DFT results

triclinic C10H24CdCl2N4S2 [P-1] was studied in r2SCAN+rVV10, where its mean Bader basin volume (N) equals 16.2 Å³, its mean Bader basin volume (H) equals 5.7 Å³, its mean Bader basin volume (Cd) equals 15.8 Å³, its mean Bader basin volume (C) equals 9.1 Å³, its mean Bader basin volume (S) equals 30.8 Å³ and its mean Bader basin volume (Cl) equals 33.0 Å³.

trigonal Fe2Co3Ge [P-3m1] was studied in r²SCAN, where its mean Bader basin volume (Fe) equals 10.6 Å³, its mean Bader basin volume (Co) equals 11.5 Å³ and its mean Bader basin volume (Ge) equals 13.6 Å³.

rhombohedral Sc2FeRu3 [R-3m] was studied in r²SCAN, where its mean Bader basin volume (Sc) equals 10.8 Å³, its mean Bader basin volume (Fe) equals 13.5 Å³ and its mean Bader basin volume (Ru) equals 19.9 Å³.

LiSr2Fe2N3 [C2/c] was studied in r²SCAN, where its mean Bader basin volume (Li) equals 3.5 Å³, its mean Bader basin volume (Sr) equals 18.4 Å³, its mean Bader basin volume (Fe) equals 16.0 Å³ and its mean Bader basin volume (N) equals 16.7 Å³.

Sr8GaRh3O16 [I-42m] was studied in r²SCAN, where its mean Bader basin volume (Sr) equals 16.3 Å³, its mean Bader basin volume (Ga) equals 6.5 Å³, its mean Bader basin volume (Rh) equals 10.3 Å³ and its mean Bader basin volume (O) equals 13.4 Å³.

monoclinic Tl2Ag2NpSe4 [C2/m] was studied in r2SCAN+rVV10, where its mean Bader basin volume (Tl) equals 29.9 Å³, its mean Bader basin volume (Ag) equals 19.1 Å³, its mean Bader basin volume (Np) equals 20.1 Å³ and its mean Bader basin volume (Se) equals 29.3 Å³.

Within r²SCAN, orthorhombic Na2CdRhF8 [Cmmm] is found to have a mean Bader basin volume (Na) of 8.1 Å³, a mean Bader basin volume (Cd) of 16.1 Å³, a mean Bader basin volume (Rh) of 10.5 Å³ and a mean Bader basin volume (F) of 15.9 Å³.

Within r2SCAN+rVV10, monoclinic Rb3AcU2Te6 [C2/m] is found to have a mean Bader basin volume (Rb) of 30.2 Å³, a mean Bader basin volume (Ac) of 27.6 Å³, a mean Bader basin volume (U) of 25.1 Å³ and a mean Bader basin volume (Te) of 52.8 Å³.

monoclinic Ba6Pt2HI3 [C2/m] was studied in r2SCAN+rVV10, where its mean Bader basin volume (Ba) equals 31.3 Å³, its mean Bader basin volume (Pt) equals 42.6 Å³, its mean Bader basin volume (H) equals 18.8 Å³ and its mean Bader basin volume (I) equals 50.5 Å³.

Within r²SCAN, trigonal La3Rh4Bi2Sb2 [P-3m1] is found to have a mean Bader basin volume (La) of 21.7 Å³, a mean Bader basin volume (Rh) of 23.5 Å³, a mean Bader basin volume (Bi) of 27.2 Å³ and a mean Bader basin volume (Sb) of 26.5 Å³.

trigonal NaTlMgBr6 [P-31c] was studied in r2SCAN+rVV10, where its mean Bader basin volume (Na) equals 9.8 Å³, its mean Bader basin volume (Tl) equals 19.4 Å³, its mean Bader basin volume (Mg) equals 5.9 Å³ and its mean Bader basin volume (Br) equals 38.0 Å³.

Within r2SCAN+rVV10, CmOBr [P4/nmm] is found to have a mean Bader basin volume (Cm) of 18.1 Å³, a mean Bader basin volume (O) of 11.8 Å³ and a mean Bader basin volume (Br) of 31.3 Å³.